First-principles data

Zr4V2C3 (space group P31m, #157) was studied in SevenNet-l3i5 (machine-learned potential), where its volume of the conventional unit cell equals 138.1 Å³, its number of atoms in the cell equals 9 and its volume per atom equals 15.35 Å³.